First-principles data

Compound & Symmetry & Functional & Result & lab value \\
\hline
chalcopyrite CuGaTe₂ & I-42d, tetragonal & Boltzmann equation in the hybrid HSE06 & κC/(κP + κC) at 300 K (phonon BTE, HSE06) 1.30 %; κL anisotropy (max/min) at 300 K from the HSE06 phonon BTE 1.05; lowest principal lattice thermal conductivity κ_lat at T = 300 K with the HSE06 hybrid functional 9.80 W/(m·K); avg. phonon linewidth/frequency (300 K, BTE, HSE06) 1.06 %; average κL at 300 K (HSE06, BTE) 9.93 W/(m·K) & thermal conductivity 0.064 W/(cm K) (chalcopyrite) \\
CuGeSiP₃ & Cm, monoclinic & Boltzmann equation in the hybrid HSE06 & κC/(κP + κC) at 300 K (phonon BTE, HSE06) 0.25 %; κL anisotropy (max/min) at 300 K from the HSE06 phonon BTE 1.60; lattice contribution to the thermal conductivity at 300 K, minimized over direction (Boltzmann equation, HSE06 hybrid functional) 20.72 W/(m·K); avg. phonon linewidth/frequency (300 K, BTE, HSE06) 0.80 %; Tr(κph)/3 at 300 K at the HSE06 level 26.1 W/(m·K) & - \\
CuGaSeS & I212121 & Boltzmann equation in the hybrid HSE06 & κC/(κP + κC) at 300 K (phonon BTE, HSE06) 2.00 %; κL anisotropy (max/min) at 300 K from the HSE06 phonon BTE 1.07; lattice contribution to the thermal conductivity at 300 K, minimized over direction (Boltzmann equation, HSE06 hybrid functional) 6.30 W/(m·K); avg. phonon linewidth/frequency (300 K, BTE, HSE06) 2.90 %; Tr(κph)/3 at 300 K at the HSE06 level 6.54 W/(m·K) & - \\